DFT results

r²SCAN gives HfRbOF₃ in P2₁/m, no. 11 a magnetic moment per formula unit of 0.00 μB.
r²SCAN gives RbGeBrF3 in P1 a magnetic moment per formula unit of 0.00 μB.
r²SCAN predicts that Cr₂MgB₆ in Immm, no. 71 has a magnetic moment per formula unit of 0.00 μB.
r²SCAN gives Hf₃CaB₈ in P6/mmm, no. 191 a magnetic moment per formula unit of 0.00 μB.
r2SCAN+U gives Mn2Ge3O8 in P4332 a magnetic moment per formula unit of 0.00 μB.
r2SCAN+D4 predicts that AlSiTe₃ in P3̄1m, no. 162 has a magnetic moment per formula unit of 0.00 μB.
r²SCAN gives TaIr12In3B2 in P-4m2 a magnetic moment per formula unit of 0.00 μB.
r²SCAN predicts that Sc₄FeCl₅ in P4₂/nnm, no. 134 has a magnetic moment per formula unit of 0.00 μB.